Computed values

DFT-LDA run on Al4S4TeSe (space group Cm) finished: unit cell volume = 425.6 Å³, number of formula units Z = 2
DFT-LDA run on AgCaAs (space group P63/mmc) finished: unit cell volume (6 atoms) = 125.7 Å³
MACE-MPA-0 (machine-learned potential) run on SnPdSe (space group P213) finished: unit cell volume (Z = 4) = 262.4 Å³
WC run on vacancy-ordered double perovskite PdCs2Br6 finished: unit cell volume = 1192 Å³, number of atoms in the cell = 36, volume per atom = 33.10 Å³
r²SCAN run on Cs2TeCl4Br2 (space group I4/mmm) finished: unit cell volume (Z = 2) = 617.7 Å³, volume per atom = 34.31 Å³
GGA-PBE run on Bi2O3 (space group Pnma) finished: unit cell volume = 316.2 Å³, number of atoms in the cell = 20
r²SCAN run on Ru3ZrSc2 (space group P-3m1) finished: unit cell volume (12 atoms) = 199.1 Å³
LAK run on Ti2ZrTaO8 (space group P422) finished: unit cell volume = 126.7 Å³, number of formula units Z = 1